Computed values

crystal; method; remark; vibrational entropy at 300 K [k_B per atom]; ZPE [meV/atom]
amorphous SiN₀.₈₅₂ (density 2.725 g/cm³); r2SCAN+rVV10; a learned potential made the glass; 1.47; 97.8
amorphous Se-Ge-As (32.5 at.% Ge and 10 at.% As, balance Se); r2SCAN+rVV10; a learned potential made the glass; 4.77; 27.9
amorphous titanium aluminum oxide (Ti₀.₇₁Al₀.₂₉O₁.₈₅₅); r2SCAN+rVV10; a learned potential made the glass; 1.91; 79.2
amorphous B₀.₆₃N₀.₃₇:H (27 at.% H, density 2.363 g/cm³); r2SCAN+rVV10; "a learned potential made the glass; the glass is under strong stress"; 0.641; 185
amorphous Co81P19; r2SCAN meta-GGA; "a learned potential made the glass; some cells are partly ordered"; 3.39; 40.3
amorphous Se-As-Ge-Ag (35 at.% As, 23 at.% Ge and 5 at.% Ag, balance Se); r2SCAN+rVV10; a learned potential made the glass; 4.81; 26.9
amorphous Co55Fe22B15Ga8; r2SCAN meta-GGA; a learned potential made the glass; 3.27; 44.0
amorphous aluminum silicon zirconium oxide (Al₀.₅Si₀.₃₈Zr₀.₁₂O₁.₇₅); r2SCAN+rVV10; a learned potential made the glass; 1.70; 93.8